| Crystal | Symmetry | Case | Method | Remark | Result |
|---|---|---|---|---|---|
| Bi2OF4 | C2/c, #15 | holes | r2SCAN + spin-orbit coupling | - | Seebeck coefficient at 600 K and a carrier concentration of 1e+18 cm⁻³ 762 uV/K; Seebeck coefficient at 600 K and a carrier concentration of 1e+19 cm⁻³ 564 uV/K; Seebeck coefficient at 600 K and a carrier concentration of 1e+20 cm⁻³ 366 uV/K; Seebeck coefficient at 600 K and a carrier concentration of 1e+21 cm⁻³ 170 uV/K |
| ordered SrZr0.25Ti0.75O3 | Pmmm, #47 | conduction-band electrons | HSE06 + spin-orbit coupling | - | Seebeck coefficient at 600 K and a carrier concentration of 1e+18 cm⁻³ -690 uV/K; Seebeck coefficient at 600 K and a carrier concentration of 1e+19 cm⁻³ -492 uV/K; Seebeck coefficient at 600 K and a carrier concentration of 1e+20 cm⁻³ -297 uV/K; Seebeck coefficient at 600 K and a carrier concentration of 1e+21 cm⁻³ -124 uV/K |
| Hf2Ni2GaSb | I-42d, #122 | holes | HSE06 + spin-orbit coupling | - | Seebeck coefficient at 600 K and a carrier concentration of 1e+18 cm⁻³ 241 uV/K; Seebeck coefficient at 600 K and a carrier concentration of 1e+19 cm⁻³ 465 uV/K; Seebeck coefficient at 600 K and a carrier concentration of 1e+20 cm⁻³ 284 uV/K; Seebeck coefficient at 600 K and a carrier concentration of 1e+21 cm⁻³ 113 uV/K |
| AgMg2InTe4 | I-42m, #121 | holes | r2SCAN + spin-orbit coupling | - | Seebeck coefficient at 600 K and a carrier concentration of 1e+18 cm⁻³ 610 uV/K; Seebeck coefficient at 600 K and a carrier concentration of 1e+19 cm⁻³ 412 uV/K; Seebeck coefficient at 600 K and a carrier concentration of 1e+20 cm⁻³ 223 uV/K; Seebeck coefficient at 600 K and a carrier concentration of 1e+21 cm⁻³ 83 uV/K |
| TlBiS2 | R-3m | holes | HSE06 + spin-orbit coupling | - | Seebeck coefficient at 600 K and a carrier concentration of 1e+18 cm⁻³ 276 uV/K; Seebeck coefficient at 600 K and a carrier concentration of 1e+19 cm⁻³ 211 uV/K; Seebeck coefficient at 600 K and a carrier concentration of 1e+20 cm⁻³ 140 uV/K |
| Y3In3TiS8 | R-3m, #166 | conduction-band electrons | r2SCAN + spin-orbit coupling | The undoped crystal's own electrons and holes change the coefficient by 10 μV/K or more up to 10²⁰ per cm³ at 300 K, up to 10²⁰ at 600 K and up to 10²¹ at 900 K, and the second set's often at heavier doping and lower temperature too. Those values, of which some even have their sign reversed, hang on the gap, and on giving electrons and holes the same relaxation time. r2SCAN usually makes a gap too narrow. HSE06 gives these bands a gap of 0.30 eV | Seebeck coefficient at 600 K and a carrier concentration of 1e+18 cm⁻³ 63 uV/K; Seebeck coefficient at 600 K and a carrier concentration of 1e+19 cm⁻³ 48 uV/K; Seebeck coefficient at 600 K and a carrier concentration of 1e+20 cm⁻³ -96 uV/K; Seebeck coefficient at 600 K and a carrier concentration of 1e+21 cm⁻³ -104 uV/K |
| Cs2SiP2 | Ibam | holes | r2SCAN + spin-orbit coupling | - | Seebeck coefficient at 600 K and a carrier concentration of 1e+18 cm⁻³ 600 uV/K; Seebeck coefficient at 600 K and a carrier concentration of 1e+19 cm⁻³ 403 uV/K; Seebeck coefficient at 600 K and a carrier concentration of 1e+20 cm⁻³ 217 uV/K; Seebeck coefficient at 600 K and a carrier concentration of 1e+21 cm⁻³ 74 uV/K |
| ordered Sn0.5Ge0.5O2 | Cmmm, #65 | holes | r2SCAN + spin-orbit coupling | - | Seebeck coefficient at 600 K and a carrier concentration of 1e+18 cm⁻³ 636 uV/K; Seebeck coefficient at 600 K and a carrier concentration of 1e+19 cm⁻³ 438 uV/K; Seebeck coefficient at 600 K and a carrier concentration of 1e+20 cm⁻³ 246 uV/K; Seebeck coefficient at 600 K and a carrier concentration of 1e+21 cm⁻³ 94 uV/K |
| ordered Ba0.5Sr0.5TiO3 | I4mm, #107 | holes | r2SCAN + spin-orbit coupling | - | Seebeck coefficient at 600 K and a carrier concentration of 1e+18 cm⁻³ 730 uV/K; Seebeck coefficient at 600 K and a carrier concentration of 1e+19 cm⁻³ 532 uV/K; Seebeck coefficient at 600 K and a carrier concentration of 1e+20 cm⁻³ 336 uV/K; Seebeck coefficient at 600 K and a carrier concentration of 1e+21 cm⁻³ 161 uV/K |
| YSc3O6 | Ia-3, #206 | holes | HSE06 + spin-orbit coupling | - | Seebeck coefficient at 600 K and a carrier concentration of 1e+18 cm⁻³ 784 uV/K; Seebeck coefficient at 600 K and a carrier concentration of 1e+19 cm⁻³ 586 uV/K; Seebeck coefficient at 600 K and a carrier concentration of 1e+20 cm⁻³ 387 uV/K; Seebeck coefficient at 600 K and a carrier concentration of 1e+21 cm⁻³ 188 uV/K |
| BaSr2Sc2O6 | I4/mmm, #139 | holes | HSE06 + spin-orbit coupling | - | Seebeck coefficient at 600 K and a carrier concentration of 1e+18 cm⁻³ 685 uV/K; Seebeck coefficient at 600 K and a carrier concentration of 1e+19 cm⁻³ 488 uV/K; Seebeck coefficient at 600 K and a carrier concentration of 1e+20 cm⁻³ 294 uV/K; Seebeck coefficient at 600 K and a carrier concentration of 1e+21 cm⁻³ 126 uV/K |
| LuBi2O4Cl | P4/mmm | electrons | HSE06 + spin-orbit coupling | - | Seebeck coefficient at 600 K and a carrier concentration of 1e+18 cm⁻³ -435 uV/K; Seebeck coefficient at 600 K and a carrier concentration of 1e+19 cm⁻³ -243 uV/K; Seebeck coefficient at 600 K and a carrier concentration of 1e+20 cm⁻³ -88 uV/K |
| Ca2ZnGe2O7 | P-421m | holes | r2SCAN + spin-orbit coupling | - | Seebeck coefficient at 600 K and a carrier concentration of 1e+18 cm⁻³ 790 uV/K; Seebeck coefficient at 600 K and a carrier concentration of 1e+19 cm⁻³ 592 uV/K; Seebeck coefficient at 600 K and a carrier concentration of 1e+20 cm⁻³ 394 uV/K; Seebeck coefficient at 600 K and a carrier concentration of 1e+21 cm⁻³ 195 uV/K |
| BaTa6O16 | Amm2, #38 | conduction-band electrons | r2SCAN + spin-orbit coupling | - | Seebeck coefficient at 600 K and a carrier concentration of 1e+18 cm⁻³ -646 uV/K; Seebeck coefficient at 600 K and a carrier concentration of 1e+19 cm⁻³ -448 uV/K; Seebeck coefficient at 600 K and a carrier concentration of 1e+20 cm⁻³ -254 uV/K; Seebeck coefficient at 600 K and a carrier concentration of 1e+21 cm⁻³ -86 uV/K |
| AgCdInSe3 | Cm, #8 | conduction-band electrons | r2SCAN + spin-orbit coupling | The undoped crystal's own electrons and holes change the coefficient by 10 μV/K or more up to 10¹⁸ per cm³ at 600 K and up to 10¹⁹ at 900 K, and the second set's often at heavier doping and lower temperature too. Those values hang on the gap, and on giving electrons and holes the same relaxation time. r2SCAN usually makes a gap too narrow. HSE06 gives these bands a gap of 0.71 eV | Seebeck coefficient at 600 K and a carrier concentration of 1e+18 cm⁻³ -130 uV/K; Seebeck coefficient at 600 K and a carrier concentration of 1e+19 cm⁻³ -106 uV/K |
| BaLaMgTaO6 | F-43m, #216 | holes | r2SCAN + spin-orbit coupling | - | Seebeck coefficient at 600 K and a carrier concentration of 1e+18 cm⁻³ 834 uV/K; Seebeck coefficient at 600 K and a carrier concentration of 1e+19 cm⁻³ 636 uV/K; Seebeck coefficient at 600 K and a carrier concentration of 1e+20 cm⁻³ 437 uV/K; Seebeck coefficient at 600 K and a carrier concentration of 1e+21 cm⁻³ 241 uV/K |
| La2OS2 | P21/c, #14 | holes | r2SCAN + spin-orbit coupling | - | Seebeck coefficient at 600 K and a carrier concentration of 1e+18 cm⁻³ 671 uV/K; Seebeck coefficient at 600 K and a carrier concentration of 1e+19 cm⁻³ 473 uV/K; Seebeck coefficient at 600 K and a carrier concentration of 1e+20 cm⁻³ 276 uV/K; Seebeck coefficient at 600 K and a carrier concentration of 1e+21 cm⁻³ 93 uV/K |
| Cu2GaAlTe4 | I-4 | electrons | HSE06 + spin-orbit coupling | - | Seebeck coefficient at 600 K and a carrier concentration of 1e+18 cm⁻³ -521 uV/K; Seebeck coefficient at 600 K and a carrier concentration of 1e+19 cm⁻³ -328 uV/K; Seebeck coefficient at 600 K and a carrier concentration of 1e+20 cm⁻³ -165 uV/K; Seebeck coefficient at 600 K and a carrier concentration of 1e+21 cm⁻³ -68 uV/K |
| Hf2Ni2GaBi | I-42d, #122 | conduction-band electrons | r2SCAN + spin-orbit coupling | The undoped crystal's own electrons and holes change the coefficient by 10 μV/K or more up to 10¹⁹ per cm³ at 600 K and up to 10²⁰ at 900 K, and the second set's often at heavier doping and lower temperature too. Those values hang on the gap, and on giving electrons and holes the same relaxation time. HSE06 gives these bands a gap of 0.42 eV | Seebeck coefficient at 600 K and a carrier concentration of 1e+18 cm⁻³ -234 uV/K; Seebeck coefficient at 600 K and a carrier concentration of 1e+19 cm⁻³ -406 uV/K; Seebeck coefficient at 600 K and a carrier concentration of 1e+20 cm⁻³ -243 uV/K; Seebeck coefficient at 600 K and a carrier concentration of 1e+21 cm⁻³ -91 uV/K |
| ZrTi2Pt4Sb4 | I-42m, #121 | holes | r2SCAN + spin-orbit coupling | The undoped crystal's own electrons and holes change the coefficient by 10 μV/K or more up to 10¹⁹ per cm³ at 900 K, and the second set's often at heavier doping and lower temperature too. Those values hang on the gap, and on giving electrons and holes the same relaxation time. HSE06 gives these bands a gap of 1.40 eV | Seebeck coefficient at 600 K and a carrier concentration of 1e+18 cm⁻³ 707 uV/K; Seebeck coefficient at 600 K and a carrier concentration of 1e+19 cm⁻³ 510 uV/K; Seebeck coefficient at 600 K and a carrier concentration of 1e+20 cm⁻³ 317 uV/K; Seebeck coefficient at 600 K and a carrier concentration of 1e+21 cm⁻³ 147 uV/K |
| brannerite-type CdV2O6 | C2/m | electrons | r2SCAN + spin-orbit coupling | - | Seebeck coefficient at 600 K and a carrier concentration of 1e+18 cm⁻³ -823 uV/K; Seebeck coefficient at 600 K and a carrier concentration of 1e+19 cm⁻³ -624 uV/K; Seebeck coefficient at 600 K and a carrier concentration of 1e+20 cm⁻³ -427 uV/K; Seebeck coefficient at 600 K and a carrier concentration of 1e+21 cm⁻³ -233 uV/K |
| ZnGeSe2 | P3m1, #156 | conduction-band electrons | HSE06 + spin-orbit coupling | - | Seebeck coefficient at 600 K and a carrier concentration of 1e+18 cm⁻³ -553 uV/K; Seebeck coefficient at 600 K and a carrier concentration of 1e+19 cm⁻³ -358 uV/K; Seebeck coefficient at 600 K and a carrier concentration of 1e+20 cm⁻³ -192 uV/K; Seebeck coefficient at 600 K and a carrier concentration of 1e+21 cm⁻³ -91 uV/K |
| ordered Ge0.25Si0.75 | P-4m2, #115 | holes | r2SCAN + spin-orbit coupling | The undoped crystal's own electrons and holes change the coefficient by 10 μV/K or more up to 10¹⁸ per cm³ at 600 K and up to 10¹⁹ at 900 K, and the second set's often at heavier doping and lower temperature too. Those values hang on the gap, and on giving electrons and holes the same relaxation time. r2SCAN usually makes a gap too narrow. HSE06 gives these bands a gap of 0.89 eV | Seebeck coefficient at 600 K and a carrier concentration of 1e+18 cm⁻³ 540 uV/K; Seebeck coefficient at 600 K and a carrier concentration of 1e+19 cm⁻³ 382 uV/K; Seebeck coefficient at 600 K and a carrier concentration of 1e+20 cm⁻³ 200 uV/K; Seebeck coefficient at 600 K and a carrier concentration of 1e+21 cm⁻³ 63 uV/K |
| Ga2Te5 | I4/m | electrons | r2SCAN + spin-orbit coupling | The undoped crystal's own electrons and holes change the coefficient by 10 μV/K or more up to 10¹⁸ per cm³ at 900 K, and the second set's often at heavier doping and lower temperature too. Those values hang on the gap, and on giving electrons and holes the same relaxation time. r2SCAN usually makes a gap too narrow. HSE06 gives these bands a gap of 1.44 eV | Seebeck coefficient at 600 K and a carrier concentration of 1e+18 cm⁻³ -565 uV/K; Seebeck coefficient at 600 K and a carrier concentration of 1e+19 cm⁻³ -370 uV/K; Seebeck coefficient at 600 K and a carrier concentration of 1e+20 cm⁻³ -195 uV/K; Seebeck coefficient at 600 K and a carrier concentration of 1e+21 cm⁻³ -88 uV/K |
| Bi(SeO3)Cl | P212121 | holes | HSE06 + spin-orbit coupling | The holes are so heavy that they may hop rather than move in bands, which the calculation assumes | Seebeck coefficient at 600 K and a carrier concentration of 1e+18 cm⁻³ 780 uV/K; Seebeck coefficient at 600 K and a carrier concentration of 1e+19 cm⁻³ 582 uV/K; Seebeck coefficient at 600 K and a carrier concentration of 1e+20 cm⁻³ 384 uV/K; Seebeck coefficient at 600 K and a carrier concentration of 1e+21 cm⁻³ 189 uV/K |
| Zn4P6N12Te | I-43m | holes | r2SCAN + spin-orbit coupling | The holes are so heavy that they may hop rather than move in bands, which the calculation assumes | Seebeck coefficient at 600 K and a carrier concentration of 1e+18 cm⁻³ 811 uV/K; Seebeck coefficient at 600 K and a carrier concentration of 1e+19 cm⁻³ 613 uV/K; Seebeck coefficient at 600 K and a carrier concentration of 1e+20 cm⁻³ 414 uV/K; Seebeck coefficient at 600 K and a carrier concentration of 1e+21 cm⁻³ 214 uV/K |
| Ca3ZnO4 | P4/mmm | electrons | HSE06 + spin-orbit coupling | - | Seebeck coefficient at 600 K and a carrier concentration of 1e+18 cm⁻³ -466 uV/K; Seebeck coefficient at 600 K and a carrier concentration of 1e+19 cm⁻³ -272 uV/K; Seebeck coefficient at 600 K and a carrier concentration of 1e+20 cm⁻³ -106 uV/K |
| Mg2WO5 | Cmcm, #63 | conduction-band electrons | r2SCAN + spin-orbit coupling | - | Seebeck coefficient at 600 K and a carrier concentration of 1e+18 cm⁻³ -651 uV/K; Seebeck coefficient at 600 K and a carrier concentration of 1e+19 cm⁻³ -454 uV/K; Seebeck coefficient at 600 K and a carrier concentration of 1e+20 cm⁻³ -260 uV/K; Seebeck coefficient at 600 K and a carrier concentration of 1e+21 cm⁻³ -102 uV/K |
| ordered Sr3.5Ca0.5PdO6 | R32, #155 | conduction-band electrons | HSE06 + spin-orbit coupling | - | Seebeck coefficient at 600 K and a carrier concentration of 1e+18 cm⁻³ -814 uV/K; Seebeck coefficient at 600 K and a carrier concentration of 1e+19 cm⁻³ -616 uV/K; Seebeck coefficient at 600 K and a carrier concentration of 1e+20 cm⁻³ -418 uV/K; Seebeck coefficient at 600 K and a carrier concentration of 1e+21 cm⁻³ -220 uV/K |
| BaSrAg2P2 | P-3m1 | holes | r2SCAN + spin-orbit coupling | The undoped crystal's own electrons and holes change the coefficient by 10 μV/K or more up to 10¹⁹ per cm³ at 600 K and up to 10¹⁹ at 900 K, and the second set's often at heavier doping and lower temperature too. Those values hang on the gap, and on giving electrons and holes the same relaxation time. r2SCAN usually makes a gap too narrow. HSE06 gives these bands a gap of 0.72 eV | Seebeck coefficient at 600 K and a carrier concentration of 1e+18 cm⁻³ 250 uV/K; Seebeck coefficient at 600 K and a carrier concentration of 1e+19 cm⁻³ 272 uV/K; Seebeck coefficient at 600 K and a carrier concentration of 1e+20 cm⁻³ 116 uV/K |
| SrAl2Se4 | Cccm | electrons | r2SCAN + spin-orbit coupling | - | Seebeck coefficient at 600 K and a carrier concentration of 1e+18 cm⁻³ -606 uV/K; Seebeck coefficient at 600 K and a carrier concentration of 1e+19 cm⁻³ -411 uV/K; Seebeck coefficient at 600 K and a carrier concentration of 1e+20 cm⁻³ -232 uV/K; Seebeck coefficient at 600 K and a carrier concentration of 1e+21 cm⁻³ -91 uV/K |
| ordered Mg0.2Hg0.8Te | I-4m2, #119 | conduction-band electrons | r2SCAN + spin-orbit coupling | The undoped crystal's own electrons and holes change the coefficient by 10 μV/K or more up to 10¹⁸ per cm³ at 300 K, up to 10¹⁸ at 600 K and up to 10¹⁹ at 900 K, and the second set's often at heavier doping and lower temperature too. Those values hang on the gap, and on giving electrons and holes the same relaxation time. r2SCAN can close a real gap. HSE06 gives these bands a gap of 0.22 eV | Seebeck coefficient at 600 K and a carrier concentration of 1e+18 cm⁻³ -81 uV/K; Seebeck coefficient at 600 K and a carrier concentration of 1e+19 cm⁻³ -81 uV/K |